Calculated properties

MgF₂(100) on a cubic SrZrO₃(100) substrate
functional: r2SCAN+rVV10 with HSE06 band edges
valence band lineup (MgF₂ measured from SrZrO₃): -3.60 eV
conduction band lineup (MgF₂ measured from SrZrO₃): 1.19 eV

TiO₂(100) [P4₂/mnm] on a RuSi(100) substrate
functional: r2SCAN+rVV10 with HSE06 band edges
valence band lineup (TiO₂ measured from RuSi): -2.64 eV
conduction band lineup (TiO₂ measured from RuSi): 0.04 eV

F-43m CdTe(100) on P-4m2 HgCdTe2(001) [zincblende (100)]
functional: r2SCAN+rVV10 with HSE06 band edges
valence band lineup (CdTe measured from HgCdTe₂): -0.21 eV
conduction band lineup (CdTe measured from HgCdTe₂): 0.65 eV

Ag₂GeS₃(100) on a monoclinic ZrO₂(111̄) substrate
functional: r2SCAN+rVV10 with HSE06 band edges
valence band lineup (Ag₂GeS₃ measured from ZrO₂): 1.96 eV
conduction band lineup (Ag₂GeS₃ measured from ZrO₂): -1.62 eV

R3m InSe(0001) on P213 RuSi(100)
functional: r2SCAN+rVV10 with HSE06 band edges
valence band lineup (InSe measured from RuSi): -0.79 eV
conduction band lineup (InSe measured from RuSi): -0.37 eV

ZnSe(110) on a MoO₃(100) substrate
functional: r2SCAN+rVV10 with HSE06 band edges
valence band lineup (ZnSe measured from MoO₃): 2.63 eV
conduction band lineup (ZnSe measured from MoO₃): 1.76 eV

Gd₂O₃(110) on a Sb₂TeSe₂(0001) substrate
functional: r2SCAN+rVV10 with HSE06 band edges
remark: 4f levels left out
valence band lineup (Gd₂O₃ measured from Sb₂TeSe₂): -1.18 eV
conduction band lineup (Gd₂O₃ measured from Sb₂TeSe₂): 3.71 eV

SiGe(110) on a Dy₂O₃(110) substrate
functional: r2SCAN+rVV10 with HSE06 band edges
remark: 4f levels left out
valence band lineup (SiGe measured from Dy₂O₃): 3.56 eV
conduction band lineup (SiGe measured from Dy₂O₃): -0.93 eV